formula & space group & functional & remark & result \\
\hline
CsRbScAgF₆ & R3 & BEEF-vdW & doubtful & volume of the conventional unit cell (hexagonal axes, Z = 3) 581.8 Å³ \\
spinel MgV₂O₄ & Fd3̄m & r2SCAN meta-GGA & - & cell volume V 586.9 Å³; number of atoms in the cell 56 \\
ordered CdS₀.₈Se₀.₂ & R3m & Stillinger-Weber (force field) & - & cell volume (hexagonal axes, 30 atoms) 761.6 Å³ \\
PtCu & Pmmn & PET-OMAD-S (machine-learned potential) & - & unit cell volume 53.42 Å³; number of formula units Z 2; volume per atom 13.35 Å³ \\